Simulation summary

When neutral antisite Cr on the Ta sublattice in Ta2CrPd9 (space group #123) (periodic cell with 24 atoms) is calculated with DFT-r2SCAN, the electronic DOS in a window of about ±0.4 eV centered on the Fermi energy is 0.513 states/eV per atom, the electron spin polarization in an energy window around EF is 57.26 %, the total spin magnetic moment of the cell is 10.88 μ_B and the highest spin magnetic moment among all atomic sites is 3.714 μ_B. When CrZn6Ga6 (space group C2/m) is calculated with DFT (LDA), the electronic DOS in a window of about ±0.4 eV centered on the Fermi energy is 0.439 states/eV per atom, the electron spin polarization in an energy window around EF is -7.62 % and the highest spin magnetic moment among all atomic sites is 2.308 μ_B. We ran DFT-r2SCAN on Hf-site Cd in rock-salt HfN (3.7% Cd-doped) and found that its electronic DOS in a window of about ±0.4 eV centered on the Fermi energy is 0.266 states/eV per atom. We ran DFT-r2SCAN on Mn2Li5Ga (space group #55) (remark: doubtful: the cells may differ in a second way, such as a distortion that only some of them made, so their differences needn't come from the stated change) and found that its electronic DOS in a window of about ±0.4 eV centered on the Fermi energy is 0.438 states/eV per atom and its highest spin magnetic moment among all atomic sites is 4.332 μ_B. When Pt2Pd8MgInGe2 (space group #139) ((001)-plane biaxial strain: +1.2%) is calculated with DFT-PBEsol, the electronic DOS in a window of about ±0.4 eV centered on the Fermi energy is 0.643 states/eV per atom, the energy relative to the unstrained structure is 2.067 meV/atom and the average in-plane stress (σxx + σyy)/2 (tensile > 0) is 1.857 GPa. When Nb5Ge (space group Cmmm) is calculated with OFR2, the electronic DOS in a window of about ±0.4 eV centered on the Fermi energy is 0.856 states/eV per atom. We ran DFT-r2SCAN on TiSeS (space group Imma) (1 + 1 superlattice) and found that its electronic DOS in a window of about ±0.4 eV centered on the Fermi energy is 0.180 states/eV per atom. When GeS2 (space group #205) is calculated with HSE06+D3(BJ), the electronic DOS in a window of about ±0.4 eV centered on the Fermi energy is 0.187 states/eV per atom. When ZrPdGa (space group Cm) is calculated with DFT-HSE06, the electronic DOS in a window of about ±0.4 eV centered on the Fermi energy is 0.470 states/eV per atom. When La-site Lu in LiLaSn2 (space group #63) (25% Lu-doped) is calculated with DFT-HSE06 (remark: doubtful: the cells may differ in a second way, such as a distortion that only some of them made, so their differences needn't come from the stated change), the electronic DOS in a window of about ±0.4 eV centered on the Fermi energy is 0.214 states/eV per atom. We ran BLYP on Ir6Zn3ZrAl2 (space group #71) ((100)-plane biaxial strain: -0.75%) and found that its electronic DOS in a window of about ±0.4 eV centered on the Fermi energy is 0.237 states/eV per atom. We ran DFT-HSE06 on Co-site Pd (11-fold site) in Co3Zn2Ge2 (space group #166) (1 out of 12) and found that its electronic DOS in a window of about ±0.4 eV centered on the Fermi energy is 0.353 states/eV per atom. When V substituting for Mo (site 2 of 2) in NaMoO2 (space group P-1) (1 in 8) is calculated with DFT-r2SCAN, the electronic DOS in a window of about ±0.4 eV centered on the Fermi energy is 0.145 states/eV per atom. When HfTiAs (space group #35) (2/2 superlattice) is calculated with DFT-PBEsol, the electronic DOS in a window of about ±0.4 eV centered on the Fermi energy is 0.681 states/eV per atom. When Sc6Bi2SbSe3 (space group #12) is calculated with DFT-r2SCAN, the electronic DOS in a window of about ±0.4 eV centered on the Fermi energy is 0.496 states/eV per atom. When Se-site P in CaYSe2 (space group #166) (1 out of 14) is calculated with DFT-HSE06, the electronic DOS in a window of about ±0.4 eV centered on the Fermi energy is 0.301 states/eV per atom. When Sr7Ca3 (space group #12) is calculated with vdW-DF-C09, the electronic DOS in a window of about ±0.4 eV centered on the Fermi energy is 1.388 states/eV per atom. We ran DFT-PBEsol on V2Cr4C3N3 (space group #156) and found that its electronic DOS in a window of about ±0.4 eV centered on the Fermi energy is 0.397 states/eV per atom, its Voigt–Reuss–Hill shear modulus is 252.3 GPa, its Hill-averaged Young's modulus is 615.0 GPa, its elastic stiffness constant C11 is 639.3 GPa, its elastic stiffness constant C12 is 211.3 GPa and its elastic stiffness constant C13 is 178.7 GPa. We ran vdW-DF3-opt2 on Ga8NAs4Sb3 (space group #160) and found that its electronic DOS in a window of about ±0.4 eV centered on the Fermi energy is 0.098 states/eV per atom. We ran DFT-r2SCAN on CaPd2As3P (space group #44) and found that its electronic DOS in a window of about ±0.4 eV centered on the Fermi energy is 0.248 states/eV per atom and its ω_max(Γ) of the simulation cell is 403.9 cm-1. We ran DFT-PBEsol on W-site La in hexagonal WC (1 out of 18) (remark: doubtful: the average over energy may be far from the value at the Fermi level itself, and can even change the other way) and found that its electronic DOS in a window of about ±0.4 eV centered on the Fermi energy is 0.285 states/eV per atom. We ran DFT-PBEsol on Fe4Co3PdB4 (space group #38) and found that its electronic DOS in a window of about ±0.4 eV centered on the Fermi energy is 0.900 states/eV per atom, its electron spin polarization in an energy window around EF is -31.84 % and its highest spin magnetic moment among all atomic sites is 1.877 μ_B. When GeSi9C2 (space group #25) (+2.4% strain along the [100] axis, no transverse cell relaxation) is calculated with DFT-r2SCAN, the electronic DOS in a window of about ±0.4 eV centered on the Fermi energy is 0.039 states/eV per atom, the energy relative to the unstrained structure is 6.411 meV/atom and the stress along the uniaxial loading direction (positive for tension) is 5.146 GPa. We ran DFT-HSE06 on Sc2AsSb (space group R-3m) and found that its electronic DOS in a window of about ±0.4 eV centered on the Fermi energy is 0.123 states/eV per atom.